Calculated properties

| formula | space group | theory | result | observed |
|---|---|---|---|---|
| TiTeSe | P21/m | r2SCAN+rVV10 | energy above the convex hull 12 meV per atom; atomization energy per atom 4.44 eV/atom; total density of states (TDOS) at EF 0.28 per eV per atom; Sommerfeld parameter γ from the bare DOS at EF 1.95 mJ/(mol K²); D_calc 5.60 g cm⁻³; heat of formation with spin-orbit effects included -1.062 eV/atom | TiTeSe (CdI2 type, P-3m1): density = 5.79 g/cm³ (X-ray diffraction) |
| Mg2Ir5PtB2 | P4/mbm | r2SCAN | energy above the convex hull 66 meV per atom; atomization energy per atom 6.09 eV/atom; total density of states (TDOS) at EF 0.54 per eV per atom; Sommerfeld parameter γ from the bare DOS at EF 12.7 mJ/(mol K²); D_calc 15.2 g cm⁻³; heat of formation with spin-orbit effects included -0.368 eV/atom | - |
| Li2PaZrS4 | P2/m | r2SCAN | energy above the convex hull 39 meV per atom; atomization energy per atom 5.10 eV/atom; total density of states (TDOS) at EF 0.40 per eV per atom; Sommerfeld parameter γ from the bare DOS at EF 7.52 mJ/(mol K²); D_calc 5.04 g cm⁻³; heat of formation with spin-orbit effects included -1.724 eV/atom | - |
| Ca2Pd7ZnP3 | I-4m2 | r2SCAN | energy above the convex hull 0.0 meV per atom; atomization energy per atom 4.26 eV/atom; total density of states (TDOS) at EF 0.32 per eV per atom; Sommerfeld parameter γ from the bare DOS at EF 9.8 mJ/(mol K²); D_calc 7.52 g cm⁻³ | - |
| LaFeRhP2 | I-4m2 | r2SCAN | energy above the convex hull 46 meV per atom; atomization energy per atom 5.20 eV/atom; total density of states (TDOS) at EF 0.72 per eV per atom; Sommerfeld parameter γ from the bare DOS at EF 8.55 mJ/(mol K²); D_calc 6.87 g cm⁻³ | - |
| BaPt2Al2 | P21/c | r2SCAN | energy above the convex hull 0.0 meV per atom; atomization energy per atom 5.14 eV/atom; total density of states (TDOS) at EF 0.42 per eV per atom; Sommerfeld parameter γ from the bare DOS at EF 4.90 mJ/(mol K²); D_calc 8.44 g cm⁻³; heat of formation with spin-orbit effects included -1.003 eV/atom | - |
| La9Mg3Co2 | P-3m1 | r2SCAN | energy above the convex hull 53 meV per atom; atomization energy per atom 3.60 eV/atom; total density of states (TDOS) at EF 1.38 per eV per atom; Sommerfeld parameter γ from the bare DOS at EF 45.6 mJ/(mol K²); D_calc 5.23 g cm⁻³ | - |
| Sn5Se7 | C2/m | r2SCAN+rVV10 | energy above the convex hull 28 meV per atom; atomization energy per atom 3.45 eV/atom; total density of states (TDOS) at EF 0.19 per eV per atom; Sommerfeld parameter γ from the bare DOS at EF 5.3 mJ/(mol K²); D_calc 5.94 g cm⁻³; heat of formation with spin-orbit effects included -0.426 eV/atom | - |
| Sc3Ru4Al | Pmmm | r2SCAN | energy above the convex hull 11 meV per atom; atomization energy per atom 5.69 eV/atom; total density of states (TDOS) at EF 0.79 per eV per atom; Sommerfeld parameter γ from the bare DOS at EF 14.96 mJ/(mol K²); D_calc 7.57 g cm⁻³ | - |
| Sr3MgPt8 | R3m | r2SCAN | energy above the convex hull 34 meV per atom; atomization energy per atom 5.23 eV/atom; total density of states (TDOS) at EF 0.54 per eV per atom; Sommerfeld parameter γ from the bare DOS at EF 15.2 mJ/(mol K²); D_calc 13.3 g cm⁻³; heat of formation with spin-orbit effects included -0.825 eV/atom | - |
| Mg2Ga13 | R-3m | r2SCAN | energy above the convex hull 101 meV per atom; atomization energy per atom 2.65 eV/atom; total density of states (TDOS) at EF 0.40 per eV per atom; Sommerfeld parameter γ from the bare DOS at EF 14.1 mJ/(mol K²); D_calc 5.41 g cm⁻³ | - |
| Sc5ZrPd6 | Immm | r2SCAN | energy above the convex hull 20 meV per atom; atomization energy per atom 5.05 eV/atom; total density of states (TDOS) at EF 0.73 per eV per atom; Sommerfeld parameter γ from the bare DOS at EF 20.6 mJ/(mol K²); D_calc 7.31 g cm⁻³ | - |
| Na3Cd2RhO6 | C2/m | r2SCAN | energy above the convex hull 17 meV per atom; atomization energy per atom 3.66 eV/atom; total density of states (TDOS) at EF 0.18 per eV per atom; Sommerfeld parameter γ from the bare DOS at EF 5.0 mJ/(mol K²); D_calc 5.59 g cm⁻³ | - |
| MgPd2Pt5 | I4/mmm | r2SCAN | energy above the convex hull 0.0 meV per atom; atomization energy per atom 5.14 eV/atom; total density of states (TDOS) at EF 0.85 per eV per atom; Sommerfeld parameter γ from the bare DOS at EF 16.00 mJ/(mol K²); D_calc 16.66 g cm⁻³; heat of formation with spin-orbit effects included -0.333 eV/atom | - |
| A15 V3Ir | - | r2SCAN | energy above the convex hull 0.0 meV per atom; atomization energy per atom 5.85 eV/atom; total density of states (TDOS) at EF 0.45 per eV per atom; Sommerfeld parameter γ from the bare DOS at EF 4.20 mJ/(mol K²); D_calc 10.65 g cm⁻³; heat of formation with spin-orbit effects included -0.572 eV/atom | - |
| Y2IrZn | Amm2 | r2SCAN | energy above the convex hull 43 meV per atom; atomization energy per atom 4.87 eV/atom; total density of states (TDOS) at EF 0.67 per eV per atom; Sommerfeld parameter γ from the bare DOS at EF 6.28 mJ/(mol K²); D_calc 8.11 g cm⁻³; heat of formation with spin-orbit effects included -0.652 eV/atom | - |